First-principles data

crystal; symmetry; case; theory; result
CdZnGeSe4; I-4, #82; uniaxially strained by -2.4% along [100]; TASK; calculated band gap 2.00 eV
Zn2Sn3O8; C2/m; -; r²SCAN; "lattice thermal conductivity in its best direction at 300 K by the Boltzmann equation in r2SCAN 24.01 W/(m K); ratio of the lattice thermal conductivity to the linear expansion at 300 K in r2SCAN 3.39 MW/m"
Tl3CeSc2S6; C2/m, #12; -; r²SCAN+rVV10; net moment 0.08 μB per atom
Sr2ScAlSe5; Cmc21; (100) surface, ending in half a plane of Sr2ScAlSe5 over Sr2ScAlSe5, from the bulk band edges; HSE; surface electron affinity 3.03 eV
Hf2CrRh; P4/mmm, #123; -; r²SCAN; "quadrupole coupling size (Cr) 10.1 MHz; highest NQR line (Cr) 5.07 MHz; field gradient Vzz (Rh) -6.57 ×10²¹ V/m²; field gradient's asymmetry (Rh) 0.00"
PdTe3Se2; P2/m, #10; -; PBEsol+DMFT; "largest lasting moment of a d shell in the paramagnet 0.020 μB; largest instantaneous moment of a d shell 0.860 μB; mass enhancement of the quasiparticles 1.011"
GdCu6O8I; Fm-3m, #225; temperature: 300, mass of: I, mass: 260.0; Boltzmann equation in r²SCAN+U, with I's mass set to 260; "mean width of the phonons, as a share of their frequency, at 300 K by the Boltzmann equation in r2SCAN+U, with one element's mass changed 1.20 %; share of the lattice thermal conductivity that is tunnelling between modes at 300 K by the Boltzmann equation in r2SCAN+U, with one element's mass changed 4.00 %; share of the heat-carrying phonons' scattering that is by four-phonon collisions at 300 K by the Boltzmann equation in r2SCAN+U, with one element's mass changed 5.0 %; free path beyond which half of the heat is carried at 300 K by the Boltzmann equation in r2SCAN+U, with one element's mass changed 40.3 nm"
Ba3PI2; C2/m, #12; -; r²SCAN+rVV10; "mean Bader basin volume (Ba) 30.6 Å³; mean Bader basin volume (P) 44.4 Å³; mean Bader basin volume (I) 52.0 Å³"